Formula & Space group & Case & Method & Remark & Result \\
\hline
barium nickel copper nitride Ba$_2$Ni$_2$CuN$_2$ & Cmce, no. 64 & - & r2SCAN & - & cohesive energy (E$_{coh}$) 4.29 eV atom⁻¹; DOS at the Fermi level 0.30 per eV per atom; γ$_{bare}$ 5.04 mJ/(mol K²); mass per unit volume 5.83 g/cm3 \\
nickel phosphide Ni$_3$P$_2$ & C2/m, no. 12 & - & r²SCAN, quasi-harmonic to first order, at constant pressure, with the electrons' part, if any & - & C$_P$ (r²SCAN, T = 300 K) 116.0 J/(mol K) \\
FeB2 & P6/mmm & - & PBEsol+DMFT & - & electronic specific-heat coefficient γ 9.198 mJ/(mol K²) \\
titanium bismuth phosphide Ti$_6$Bi$_2$P & P$\bar{6}$2m, no. 189 & (10$\bar{1}$0) surface plane, 6.3 Å film & PBEsol+DMFT & - & electronic specific-heat coefficient γ 67.329 mJ/(mol K²) \\
ZrIrPdAl & F-43m & (110) surface, 4.5 Å film & PBEsol+DMFT & - & electronic specific-heat coefficient γ 7.108 mJ/(mol K²) \\
Dy$_4$MgCo intermetallic & F$\bar{4}$3m, no. 216 & - & PBEsol+DMFT at 600 K with a fixed double counting & 4f levels left out & spectral weight on magnetic ions normalised to the total at the poorer edge of the DMFT energy gap, assigned 0 if there is no gap or a broad band sets it 0.00 %; electronic heat capacity coefficient by DMFT 16.56 mJ/(mol K²) \\
DyP$_{2}$Ru$_{2}$ & I4/mmm, no. 139 & - & PBEsol+DMFT & - & electronic specific-heat coefficient γ 4.515 mJ/(mol K²) \\
ZrFeCoGa & F-43m & - & PBEsol+DMFT & - & electronic specific-heat coefficient γ 1.804 mJ/(mol K²) \\